Y2CrO6 in P42/nnm by r2SCAN => bulk modulus 134 GPa
Ni4YP2 in No. 136 by r2SCAN => bulk modulus 182 GPa
Ca5Ni15B4 in P63/mmc by r2SCAN => bulk modulus 131 GPa
ordered Mg0.5Hg0.5Sb in No. 14 by r2SCAN => bulk modulus 41 GPa